First-principles data

With r2SCAN+U, we obtain for MoAl3O6 in R32, no. 155 a volume of the unit cell (hexagonal axes) of 1112 Å³ and a number of formula units Z of 12. With WC, we obtain for CsCl-type LuMg a volume of the unit cell of 49.42 Å³ and a number of atoms in the cell of 2. With r²SCAN, we obtain for Hf5O9S in P21/c, no. 14 a volume of the unit cell of 718.2 Å³ and a number of atoms in the cell of 60. With r²SCAN, we obtain for Nb5B3 in Cmcm, no. 63 a volume of the unit cell of 418.2 Å³ and a number of atoms in the cell of 32. With r2SCAN+U, we obtain for ReCrLaO6 in P-31c, no. 163 a volume of the unit cell (18 atoms) of 237.8 Å³. Calculations on Co3Na5H12 in Im-3m, no. 229 with PBE yield a volume of the unit cell of 346.4 Å³ and a number of atoms in the cell of 40. Calculations on SnGe3 in P63mc, no. 186 with PET-OMat-S (machine-learned potential) yield a volume of the unit cell of 216.6 Å³, a number of atoms in the cell of 8 and a volume per atom of 27.07 Å³. Calculations on SnMgCa3Te5 in P3m1, no. 156 with r2SCAN+rVV10 yield a volume of the unit cell of 326.4 Å³ and a number of formula units Z of 1. With r²SCAN, we obtain for Ir4Ho3Na2Ge10 in P4/mbm, no. 127 a volume of the unit cell (Z = 2) of 733.0 Å³ and a volume per atom of 19.29 Å³. With r²SCAN, we obtain for SnPbO4 in I-4, no. 82 a volume of the unit cell of 253.9 Å³, a number of formula units Z of 2 and a volume per atom of 21.16 Å³. With r²SCAN, we obtain for RuRbF6 in R-3, no. 148 a volume of the unit cell (hexagonal axes, 24 atoms) of 376.6 Å³ and a volume per atom of 15.69 Å³. Calculations on SrTeO4 in Pbcn, no. 60 with HSE06 yield a volume of the unit cell (24 atoms) of 369.8 Å³. Calculations on BaCsCO3F in P-6m2, no. 187 with PBEsol yield a volume of the unit cell (Z = 1) of 135.3 Å³ and a volume per atom of 19.33 Å³. With r²SCAN, we obtain for GaAlIn2Sc4N8 in Fmm2, no. 42 a volume of the unit cell (64 atoms) of 716.5 Å³. Calculations on HfYGe in P4/nmm, no. 129 with WC yield a volume of the unit cell (6 atoms) of 133.2 Å³. With LDA, we obtain for Ti3HfSi2Ge2 in Pm, no. 6 a volume of the unit cell of 122.9 Å³ and a number of formula units Z of 1. Calculations on α-WC with PET-OMAD-S (machine-learned potential) yield a volume of the unit cell (2 atoms) of 20.63 Å³ and a volume per atom of 10.32 Å³. With HSE06, we obtain for MgI2O6 in P21, no. 4 a volume of the unit cell (Z = 2) of 277.2 Å³. Calculations on Zr2Si3C3Sn2 in P3m1, no. 156 with rev-vdW-DF2 yield a volume of the unit cell of 165.1 Å³ and a number of atoms in the cell of 10. Calculations on Hf5Ge4 in P21/c with r²SCAN yield a volume of the unit cell of 334.1 Å³ and a number of formula units Z of 2. Calculations on In3Y6O in Cmc21, no. 36 with r²SCAN yield a volume of the unit cell (40 atoms) of 1094 Å³ and a volume per atom of 27.34 Å³. With PET-OMAD-S (machine-learned potential), we obtain for ScZr2NbC4 in Imma a volume of the unit cell of 386.2 Å³ and a number of atoms in the cell of 32. With PET-OMat-S (machine-learned potential), we obtain for InGa2NSb2 in Cm a volume of the unit cell (12 atoms) of 289.5 Å³. With r²SCAN, we obtain for PtRu2Ta3 in Pmma, no. 51 a volume of the unit cell (12 atoms) of 192.0 Å³. Calculations on InBS3 in Cc, no. 9 with r²SCAN yield a volume of the unit cell (Z = 4) of 383.0 Å³. With LAK, we obtain for Pd in Im-3m a volume of the unit cell (2 atoms) of 32.89 Å³. With PET-OMat-S (machine-learned potential), we obtain for SnPbMgTe3 in P3m1, no. 156 a volume of the unit cell of 190.3 Å³, a number of atoms in the cell of 6 and a volume per atom of 31.72 Å³. Calculations on CrIr2O7 in P4/nmm with r2SCAN+rVV10 yield a volume of the unit cell (Z = 2) of 239.4 Å³. Calculations on Ru8Ge2BP in I4mm with PBEsol yield a volume of the unit cell of 322.2 Å³ and a number of atoms in the cell of 24. With r²SCAN, we obtain for RhCoSc4 in C2/c, no. 15 a volume of the unit cell of 470.6 Å³ and a number of atoms in the cell of 24. With PBE+D3(BJ), we obtain for ZnMgO2 in I-42d, no. 122 a volume of the unit cell of 405.4 Å³, a number of formula units Z of 8 and a volume per atom of 12.67 Å³. Calculations on CuFeC5N6O in I4mm, no. 107 with PBEsol yield a volume of the unit cell of 537.7 Å³ and a number of atoms in the cell of 28.